Q: What does r2SCAN+rVV10 give for La4SbAsS2 (P2/m)?
A: The imaginary part of the interband dielectric function at 3 eV is 6.7 and the imaginary part of the interband dielectric function at 5 eV is 6.8.

Task: estimate the GGA-PBEsol result for the (211) face of Ti2NbGaH (No. 123).
Answer: γ_surf 2.14 J m⁻²

Q: What does r²SCAN give for Fe14ZnAl (No. 123)?
A: The size of the Al NMR quadrupolar coupling C_Q is 0.710 MHz and the highest-frequency Al NQR line is 0.213 MHz.

Q: What does r2SCAN+rVV10 with HSE06 band edges give for monoclinic ZrSe3(001) covered by cubic ZnS(110), lattice match 2?
A: The valence band offset E_v(film) − E_v(substrate) is -0.965 eV and the conduction band offset E_c(film) − E_c(substrate) is 1.49 eV.